DFT results

PET-OMat-S (machine-learned potential) run on In₄AsSb₃ (No. 25) finished: volume of the conventional unit cell = 277.8 Å³, number of formula units Z = 1
PET-OMat-S (machine-learned potential) run on Sr4AgPtPd6Al8 (I-42m) finished: volume of the conventional unit cell = 827.2 Å³, number of formula units Z = 2
DFT (r2SCAN) run on IrB (P63/mmc) finished: cell volume (Z = 2) = 41.70 Å³
PBE+D3(BJ)-ATM run on GeSiO₄ (No. 14) finished: volume of the unit cell = 97.47 Å³, number of formula units Z = 2
SCAN+rVV10 run on GeTe₂ (germanium ditelluride) (No. 164) finished: unit cell volume (Z = 1) = 80.23 Å³
rev-vdW-DF2 run on GdMnO₃ (gadolinium manganite) (No. 62) finished: cell volume = 228.2 Å³, number of formula units Z = 4
r²SCAN+U run on CuFeO₂ (cuprous ferrite) (No. 2) finished: volume of the unit cell = 626.4 Å³, number of formula units Z = 12, volume per atom = 13.05 Å³
DFT (LDA) run on PdAu₄La (No. 216) finished: cell volume V (Z = 4) = 451.9 Å³
DFT (r2SCAN) run on Mo₂Nb₆Ti (No. 12) finished: cell volume V (18 atoms) = 311.4 Å³
DFT (r2SCAN) run on Ca₃SiH₂ (No. 63) finished: volume of the unit cell = 486.5 Å³, number of atoms in the cell = 24
r²SCAN+D4 run on BiCdS₂Br (No. 12) finished: conventional cell volume = 498.8 Å³, number of formula units Z = 4
DFT (LDA) run on Ge₂ScGaTe₅ (No. 160) finished: unit cell volume (hexagonal axes, 27 atoms) = 723.1 Å³